Na2CdSnS3Se in Cm by GGA-PBEsol (remark: doubtful) => hole effective mass m_h* harmonically averaged over directions 1.477 m₀
TiMo2S8 in P-3m1 by rev-vdW-DF2 (remark: doubtful: the gap is so narrow that the bands may be inverted) => hole effective mass m_h* harmonically averaged over directions 0.651 m₀
Y2Se2Te in #71 by SCAN+rVV10 (remark: doubtful) => hole effective mass m_h* harmonically averaged over directions 0.341 m₀
Cs2Rb3AgO2Te in #25 by GGA-PBEsol (remark: doubtful) => hole effective mass m_h* harmonically averaged over directions 1.764 m₀